Compound & Space group & Case & Method & Result \\
\hline
Na₄RuO₄ & No. 87 & - & r²SCAN & bulk modulus 54 GPa \\
YBO₃ (yttrium orthoborate) & No. 63 & holes in the valence band & HSE06+SOC & Seebeck coefficient at 300 K (doping 1e+18 per cm³) 710 μV/K; Seebeck coefficient at 300 K (doping 1e+19 per cm³) 511 μV/K; Seebeck coefficient at 300 K (doping 1e+20 per cm³) 314 μV/K; Seebeck coefficient at 300 K (doping 1e+21 per cm³) 124 μV/K \\